Au3Ag3In2 in Pmm2, No. 25 by GGA-PBEsol → volume of the unit cell (8 atoms) 145.2 Å³